1. francium tantalum chloride (Fr2TaCl6) (space group Fm-3m, no. 225): DFT (r2SCAN) volume of the conventional unit cell 1175 Å³, number of atoms in the cell 36
2. Ti2NP (space group R-3m, no. 166): RPBE volume of the conventional unit cell (hexagonal axes) 151.6 Å³, number of atoms in the cell 12
3. SnGeO4 (space group Cmmm): DFT-PBEsol volume of the conventional unit cell 129.5 Å³, number of atoms in the cell 12
4. C49-TiSi2: rMS-RPBEl volume of the conventional unit cell (Z = 4) 171.2 Å³, volume per atom 14.26 Å³
5. chalcopyrite ZnGeP2 (space group I-42d): DFT (r2SCAN) volume of the conventional unit cell (16 atoms) 318.2 Å³
6. Ti2RhCu2Ge2Si2 (space group P4/mmm, no. 123): DFT (r2SCAN) volume of the conventional unit cell 128.9 Å³, number of atoms in the cell 9
7. Mg2GeS4 (space group Pnma): DFT (r2SCAN) volume of the conventional unit cell (Z = 4) 576.5 Å³, volume per atom 20.59 Å³
8. InAlN2 (space group P3m1): DFT-PBE volume of the conventional unit cell (4 atoms) 53.02 Å³
9. magnesium cadmium indium telluride (MgCdIn4Te8) (space group F-43m, no. 216): DFT-PBE volume of the conventional unit cell 1918 Å³, number of formula units Z 4
10. chromium silicide (Cr3Si) (space group Pm-3n, no. 223): BLYP volume of the conventional unit cell (Z = 2) 95.87 Å³
11. yttrium scandium indium nitride (Y2ScInN4) (space group Cmme, no. 67): DFT (r2SCAN) volume of the conventional unit cell 429.5 Å³, number of formula units Z 4
12. 24H-CdI2: CHGNet 0.3.0+D3(BJ) (machine-learned potential) volume of the conventional unit cell 1288 Å³, number of formula units Z 12
13. barium zirconium sulfide (Ba2ZrS4) (space group I4/mmm, no. 139): revTPSS volume of the conventional unit cell (Z = 2) 390.3 Å³
14. intermetallic Sc2WMo (space group P4mm, no. 99): PET-OMat-S (machine-learned potential) volume of the conventional unit cell 78.86 Å³, number of formula units Z 1
15. D022 VNi3: DFT-PBEsol volume of the conventional unit cell (8 atoms) 86.09 Å³
16. ZrCuSiP (space group P4/nmm, no. 129): DFT-PBEsol volume of the conventional unit cell 118.3 Å³, number of atoms in the cell 8